When tetragonal Ga₅CoTi (P4/mmm, tetragonal) is calculated with r2SCAN, the plasma energy is 4.8 eV, the root mean square Fermi speed is 0.60 ×10⁶ m/s, the states of both spins at Fermi level is 0.36 per eV per atom, the electron phonon coupling lambda is 0.41, the transport electron phonon coupling is 0.41 and the phonon energy below which half of the transport coupling lies is 17 meV. When tetragonal ZnSrCl₄ (I4₁/a, tetragonal) is calculated with r²SCAN+rVV10 and r²SCAN, the strongest infrared line is 276 cm-1, the strongest infrared line's intensity is 328 km/mol, the total infrared intensity is 924 km/mol and the highest polar longitudinal frequency is 315 cm-1. We ran r²SCAN+rVV10 shifted to the HSE06 gap on monoclinic C₁₁H₁₃BrN₂O (P2₁, monoclinic) and found that its refractive index at 589 nm (along b) is 1.66, its refractive index at 589 nm (at 30° from c) is 1.70 and its refractive index at 589 nm (at 31° from a) is 1.89. When Cd2GeO4 (I-42m) is calculated with PBEsol, the bulk modulus is 69 GPa. We ran r2SCAN on tetragonal GaPt₅Ti (P4/mmm, tetragonal) and found that its theoretical band gap with spin-orbit coupling is 0.00 eV. When 6H-perovskite Ru₂ErBa₃O₉ is calculated with r2SCAN, the field gradient Vzz (Ru) is -9.48 ×10²¹ V/m², the field gradient's asymmetry (Ru) is 0.00, the quadrupole coupling size (Ru) is 105 MHz and the highest NQR line (Ru) is 31.6 MHz. We ran r2SCAN on amorphous ZnO-In₂O₃-SnO₂-HfO₂ (28.6 mol% SnO₂, 25.1 mol% HfO₂ and 14.3 mol% In₂O₃, balance ZnO) (remark: a learned potential made the glass) and found that its static dielectric constant is 16.378. When orthorhombic SiO₂ (silicon(IV) oxide) (C222₁, orthorhombic) is calculated with r2SCAN, the electron Frohlich coupling is 1.81, the electron polaron binding is 191 meV, the electron polaron mass is 0.78 m_e, the hole Frohlich coupling is 4.88, the hole polaron binding is 539 meV and the mean longitudinal polar phonon is 103 meV. We ran r²SCAN+U on monoclinic SnMnSbO₆ (C2/c, monoclinic) and found that its electron mass (at 20° from [101]) is 0.55 m_e, its electron mass (at 10° from [10−1]) is 2.4 m_e and its electron mass (along b) is 3.3 m_e. When orthorhombic Ga₄CaSr₂ (Immm, orthorhombic) is calculated with r2SCAN (remark: metallic, and in good metals electrons carry most of the heat), the bulk over shear modulus is 1.65, the longitudinal sound speed is 3.98 km/s, the transverse sound speed is 2.30 km/s, the mean sound speed is 2.55 km/s, the Debye temperature is 251 K and the minimum lattice thermal conductivity is 0.52 W/(m K). When tetragonal Rh₂Ni₂GeSi (P4mm, tetragonal) is calculated with r2SCAN, the field gradient Vzz (Ni) is 1.99 ×10²¹ V/m², the field gradient's asymmetry (Ni) is 0.51, the quadrupole coupling size (Ni) is 7.78 MHz, the highest NQR line (Ni) is 4.06 MHz, the field gradient Vzz (Ge) is -4.13 ×10²¹ V/m² and the field gradient's asymmetry (Ge) is 0.00. When monoclinic WGaSrO₅ (C2/c, monoclinic) is calculated with HSE06, the theoretical band gap is 1.3 eV.